Computed values

According to MACE-MPA-0 (machine-learned potential), Zn2GeSiSbAs3 in P1 has a unit-cell volume of 193.8 Å³ and a number of formula units Z of 1.
According to PET-OMat-S+D3(BJ) (machine-learned potential), ordered MgVI₁.₅Br₂.₅ in Cm (remark: not the ground state) has a unit-cell volume of 676.4 Å³ and a number of atoms in the cell of 24.
At the rev-vdW-DF2 level, CrSbCl in P3m1 (remark: not the ground state) shows a unit-cell volume of 69.42 Å³, a number of formula units Z of 1 and a volume per atom of 23.14 Å³.
According to DFT-PBEsol, AgAl3In2Se8 in P-4 has a unit-cell volume (Z = 1) of 359.0 Å³ and a volume per atom of 25.64 Å³.
At the DFT-r2SCAN level, Os₃YB₂ in P6/mmm shows a unit-cell volume (Z = 1) of 79.91 Å³.
At the rev-vdW-DF2 level, Bi₄Se₃SCl₄ in Pm shows a unit-cell volume (12 atoms) of 331.3 Å³ and a volume per atom of 27.61 Å³.
At the DFT-r2SCAN level, Ti4CrBi2 in I4/mcm shows a unit-cell volume (28 atoms) of 565.3 Å³ and a volume per atom of 20.19 Å³.
At the DFT-r2SCAN level, LuAcO₂Se in C2/m shows a unit-cell volume of 391.1 Å³ and a number of formula units Z of 4.
At the r2SCAN+U level, Sc₄FeMn₃Cu₄Lu₄O₂₀ in Pm shows a unit-cell volume of 450.7 Å³ and a number of formula units Z of 1.
At the r2SCAN+rVV10 level, CoCuSr₂Si₂ in P-4m2 shows a unit-cell volume (Z = 1) of 139.8 Å³ and a volume per atom of 23.29 Å³.
According to MACE-MPA-0 (machine-learned potential), Sr2FeAgO6 in R-3 has a unit-cell volume (hexagonal axes, Z = 3) of 389.0 Å³.
According to r2SCAN+D4, BiSbSTe₂ in R3m has a unit-cell volume (hexagonal axes, Z = 3) of 460.9 Å³.
At the DFT-r2SCAN level, FeMn₄Ge₃ in P-31m shows a unit-cell volume (16 atoms) of 221.8 Å³.
According to DFT-r2SCAN, YNiCuCd in R3m has a unit-cell volume (hexagonal axes, 12 atoms) of 218.2 Å³.
According to DFT-r2SCAN, Al₂Zn₂SbN₅ in C2 has a unit-cell volume of 236.4 Å³, a number of atoms in the cell of 20 and a volume per atom of 11.82 Å³.
At the PBE+U level, NiAgGe₂O₆ in C2/c shows a unit-cell volume (40 atoms) of 490.4 Å³.